Calculated properties

Cl6CsInNb (No. 15) by r2SCAN+rVV10 => V_zz(Cs) 9.02 ×10²¹ V/m², asymmetry parameter η of the Cs EFG tensor 0.40, Cs quadrupolar coupling magnitude 0.748 MHz, highest NQR transition frequency for Cs 0.158 MHz, V_zz(In) -6.44 ×10²¹ V/m², asymmetry parameter η of the In EFG tensor 0.91
BrCl2K (No. 166), lattice fixed to that of RbBrCl2 by vdW-DF-cx => wavenumber of the lowest-lying optical phonon at the Brillouin zone centre (negative if imaginary) 57.79 cm-1